Computed values

Compound & Symmetry & Theory & Remark & Result \\
\hline
AgNb(PO4)2 & C2/m & DFT-r2SCAN & - & slope of E$_{g}$ versus pressure -207 meV/GPa; computed ∂E$_{g}$/∂(ln V) 2.44 eV; computed derivative of the smallest direct gap with respect to ln V 2.23 eV; bulk modulus 11.8 GPa \\
RbErZnTe$_{3}$ & Cmcm, #63 & r2SCAN+rVV10 & 4f levels left out & slope of E$_{g}$ versus pressure -48.3 meV/GPa; computed ∂E$_{g}$/∂(ln V) 1.08 eV; computed derivative of the smallest direct gap with respect to ln V 0.93 eV; bulk modulus 22.3 GPa \\
LiCa$_{2}$CuN$_{2}$ & P4$_{2}$/mnm, #136 & DFT-r2SCAN & - & slope of E$_{g}$ versus pressure -5.8 meV/GPa; computed ∂E$_{g}$/∂(ln V) 0.48 eV; computed derivative of the smallest direct gap with respect to ln V 0.48 eV; bulk modulus 81.8 GPa \\
Ti$_{2}$Si$_{2}$O$_{7}$ & C2/m, #12 & r2SCAN+U & - & slope of E$_{g}$ versus pressure -4.2 meV/GPa; computed ∂E$_{g}$/∂(ln V) 0.76 eV; computed derivative of the smallest direct gap with respect to ln V 0.94 eV; d ln μ/d ln V of the magnetic moment μ 0.20; bulk modulus 180 GPa \\
NH$_{4}$Eu(SO$_{4}$)$_{2}$ & P2$_{1}$/c, #14 & r2SCAN+rVV10 & - & slope of E$_{g}$ versus pressure 23.6 meV/GPa; computed ∂E$_{g}$/∂(ln V) -1.07 eV; computed derivative of the smallest direct gap with respect to ln V -1.10 eV; d ln μ/d ln V of the magnetic moment μ 0.11; bulk modulus 45.6 GPa \\
Ca3CoNb2O9 & P21/c & r2SCAN+U & - & slope of E$_{g}$ versus pressure -17.9 meV/GPa; computed ∂E$_{g}$/∂(ln V) 2.84 eV; computed derivative of the smallest direct gap with respect to ln V 3.06 eV; d ln μ/d ln V of the magnetic moment μ -0.01; bulk modulus 158 GPa \\
C$_{3}$H$_{8}$O$_{6}$P$_{2}$Zn & P2$_{1}$/c, #14 & r2SCAN+rVV10 & - & slope of E$_{g}$ versus pressure 78.7 meV/GPa; computed ∂E$_{g}$/∂(ln V) -1.90 eV; computed derivative of the smallest direct gap with respect to ln V -1.60 eV; bulk modulus 24.1 GPa \\
SrCa$_{3}$Ge$_{2}$ & Pmc2$_{1}$, #26 & DFT-r2SCAN & - & slope of E$_{g}$ versus pressure -26.9 meV/GPa; computed ∂E$_{g}$/∂(ln V) 1.00 eV; computed derivative of the smallest direct gap with respect to ln V 1.00 eV; bulk modulus 37.1 GPa \\
Sc$_{2}$O$_{2}$Te & I4/mmm, #139 & DFT-r2SCAN & - & slope of E$_{g}$ versus pressure -0.5 meV/GPa; computed ∂E$_{g}$/∂(ln V) 0.05 eV; computed derivative of the smallest direct gap with respect to ln V -3.91 eV; bulk modulus 95.5 GPa \\
C$_{10}$H$_{12}$Br$_{10}$S$_{8}$ & P$\bar{1}$, #2 & r2SCAN+rVV10 & - & slope of E$_{g}$ versus pressure -23.3 meV/GPa; computed ∂E$_{g}$/∂(ln V) 0.27 eV; computed derivative of the smallest direct gap with respect to ln V 0.07 eV; bulk modulus 11.5 GPa \\
CuInV$_{4}$S$_{8}$ & I$\bar{4}$m2, #119 & DFT-r2SCAN & - & slope of E$_{g}$ versus pressure 1.6 meV/GPa; computed ∂E$_{g}$/∂(ln V) -0.15 eV; computed derivative of the smallest direct gap with respect to ln V -0.35 eV; d ln μ/d ln V of the magnetic moment μ 0.45; bulk modulus 92.6 GPa \\
Ba$_{6}$As$_{3}$P & P2$_{1}$/c, #14 & r2SCAN+rVV10 & - & slope of E$_{g}$ versus pressure 6.2 meV/GPa; computed ∂E$_{g}$/∂(ln V) -0.17 eV; computed derivative of the smallest direct gap with respect to ln V -0.17 eV; bulk modulus 26.6 GPa \\
CsDyCdTe$_{3}$ & Cmcm, #63 & r2SCAN+rVV10 & 4f levels left out & slope of E$_{g}$ versus pressure -100 meV/GPa; computed ∂E$_{g}$/∂(ln V) 2.08 eV; computed derivative of the smallest direct gap with respect to ln V 0.99 eV; bulk modulus 20.8 GPa \\
Co$_{3}$CrO$_{8}$ & Cc, #9 & r2SCAN+U & - & slope of E$_{g}$ versus pressure -3.2 meV/GPa; computed ∂E$_{g}$/∂(ln V) 0.50 eV; computed derivative of the smallest direct gap with respect to ln V 0.22 eV; d ln μ/d ln V of the magnetic moment μ 0.92; bulk modulus 159 GPa \\
lithium tetrachloroaluminate & P2$_{1}$/c, #14 & DFT-r2SCAN & - & slope of E$_{g}$ versus pressure 46.0 meV/GPa; computed ∂E$_{g}$/∂(ln V) -0.41 eV; computed derivative of the smallest direct gap with respect to ln V -0.56 eV; bulk modulus 9.0 GPa \\
LiLa$_{4}$NiO$_{8}$ & Cmmm, #65 & r2SCAN+U & - & slope of E$_{g}$ versus pressure 11.0 meV/GPa; computed ∂E$_{g}$/∂(ln V) -1.68 eV; computed derivative of the smallest direct gap with respect to ln V -1.68 eV; d ln μ/d ln V of the magnetic moment μ 0.68; bulk modulus 153 GPa \\
C2H9N5O7 & P-1 & r2SCAN+rVV10 & - & slope of E$_{g}$ versus pressure -101 meV/GPa; computed ∂E$_{g}$/∂(ln V) 2.79 eV; computed derivative of the smallest direct gap with respect to ln V 2.19 eV; bulk modulus 27.5 GPa \\
GaTaO4 & Pbcn & DFT-r2SCAN & - & slope of E$_{g}$ versus pressure 16.2 meV/GPa; computed ∂E$_{g}$/∂(ln V) -4.08 eV; computed derivative of the smallest direct gap with respect to ln V -3.42 eV; bulk modulus 252 GPa \\
Sr$_{3}$Ta$_{6}$Si$_{4}$O$_{26}$ & P$\bar{6}$2m, #189 & DFT-r2SCAN & - & slope of E$_{g}$ versus pressure 56.6 meV/GPa; computed ∂E$_{g}$/∂(ln V) -5.33 eV; computed derivative of the smallest direct gap with respect to ln V -5.32 eV; bulk modulus 94.1 GPa \\
BaCu$_{2}$O$_{3}$ & Cmmm, #65 & DFT-r2SCAN & - & slope of E$_{g}$ versus pressure 3.5 meV/GPa; computed ∂E$_{g}$/∂(ln V) -0.30 eV; computed derivative of the smallest direct gap with respect to ln V -0.41 eV; d ln μ/d ln V of the magnetic moment μ 0.07; bulk modulus 85.2 GPa \\
RuMo$_{2}$S$_{4}$ & P$\bar{1}$, #2 & DFT-r2SCAN & - & slope of E$_{g}$ versus pressure -36.8 meV/GPa; computed ∂E$_{g}$/∂(ln V) 1.95 eV; computed derivative of the smallest direct gap with respect to ln V 1.95 eV; bulk modulus 53.0 GPa \\
C$_{8}$H$_{8}$N$_{6}$NiS$_{2}$ & P2$_{1}$/c, #14 & r2SCAN+rVV10 & - & slope of E$_{g}$ versus pressure -20.7 meV/GPa; computed ∂E$_{g}$/∂(ln V) 0.32 eV; computed derivative of the smallest direct gap with respect to ln V -0.41 eV; d ln μ/d ln V of the magnetic moment μ 0.04; bulk modulus 15.5 GPa \\
Mg2As2O7·2H2O & P21/c & DFT-r2SCAN & - & slope of E$_{g}$ versus pressure 45.7 meV/GPa; computed ∂E$_{g}$/∂(ln V) -2.67 eV; computed derivative of the smallest direct gap with respect to ln V -2.39 eV; bulk modulus 58.5 GPa \\
K$_{3}$OCl & Pnma, #62 & r2SCAN+rVV10 & - & slope of E$_{g}$ versus pressure 72.4 meV/GPa; computed ∂E$_{g}$/∂(ln V) -1.79 eV; computed derivative of the smallest direct gap with respect to ln V -1.79 eV; bulk modulus 24.7 GPa \\